Computed values

- Fe5F14 (C2, no. 5), element: Fe: PBEsol+U+V average Hubbard interaction ⟨U⟩ by the linear-response (LR) method 6.02 eV, average metal–ligand intersite Hubbard V from linear response 1.30 eV, d-state share of the valence band edge calculated with PBEsol+U+V 79 %
- Ge-I, pressurized to 1.5 GPa: PET-OMAD-S (machine-learned potential) (remark: without LO-TO splitting) highest Γ-point phonon frequency 291 cm-1; vs experiment: Ge (diamond, Fd-3m) at ambient pressure: highest zone-centre phonon 300.7 cm⁻¹ (single crystal, 298 K, Raman scattering)
- K2Cd(N3)4 (C2/m): r2SCAN formation energy from the elements 0.10 eV atom⁻¹
- MgPt5P (P4/mmm): r2SCAN ρ 16.09 g cm⁻³, E_compound − E_competing phases -76 meV per atom, E_coh per atom 5.43 eV atom⁻¹, D(EF) 0.39 per eV per atom